{"formula": "Sr₂CuO₂(CO₃)", "sg": "I4/m, tetragonal", "case": "(101)-oriented surface, O-terminated, with 2 Sr, O and O₃C beneath, from the bulk band edges", "xc": "hybrid DFT (HSE06)", "CBM depth below vacuum [eV]": 1.81}
{"formula": "ordered HfS₁.₅Te₀.₅", "case": "2D form", "xc": "r2SCAN+SOC", "remark": "doubtful", "CBM depth below vacuum [eV]": 4.95}